Simulation summary

Calculations on Hg6ZnS7 (I-4m2) with Stillinger-Weber (force field) yield a cell volume (Z = 2) of 679.9 Å³.
Calculations on ordered PdGe₀.₅Si₀.₅ (P2₁) with DFT-PBEsol yield a cell volume of 119.3 Å³ and a number of atoms in the cell of 8.